Calculated properties

YCr2Si2 (space group I4/mmm, no. 139) was studied in r2SCAN, where its vibrational entropy (50 K) equals 6.0 J/(mol K), its vibrational entropy (100 K) equals 31.0 J/(mol K), its vibrational entropy (200 K) equals 85.0 J/(mol K), its vibrational entropy (298 K) equals 127.0 J/(mol K), its vibrational entropy (600 K) equals 208.5 J/(mol K) and its vibrational entropy (1000 K) equals 271.0 J/(mol K).

Bi3TiNbO9 (space group P2_1, no. 4) was studied in r2SCAN, where its vibrational entropy (50 K) equals 42 J/(mol K), its vibrational entropy (100 K) equals 108 J/(mol K), its vibrational entropy (200 K) equals 235 J/(mol K), its vibrational entropy (298 K) equals 339 J/(mol K), its vibrational entropy (600 K) equals 554 J/(mol K) and its vibrational entropy (1000 K) equals 727 J/(mol K).

Within r2SCAN, ZrSi2O6 (space group C2/c, no. 15) is found to have a vibrational entropy (50 K) of 7.2 J/(mol K), a vibrational entropy (100 K) of 28.8 J/(mol K), a vibrational entropy (200 K) of 83.7 J/(mol K), a vibrational entropy (298 K) of 133.2 J/(mol K), a vibrational entropy (600 K) of 252.9 J/(mol K) and a vibrational entropy (1000 K) of 357.3 J/(mol K).

aphthitalite (K3Na(SO4)2) was studied in r2SCAN, where its vibrational entropy (50 K) equals 38 J/(mol K), its vibrational entropy (100 K) equals 116 J/(mol K), its vibrational entropy (200 K) equals 242 J/(mol K), its vibrational entropy (298 K) equals 335 J/(mol K), its vibrational entropy (600 K) equals 532 J/(mol K) and its vibrational entropy (1000 K) equals 696 J/(mol K).